Simulation summary

CsTa13GaBi4 (P4mm, tetragonal) / DFT (r2SCAN) / volume: 23.6 Å3/atom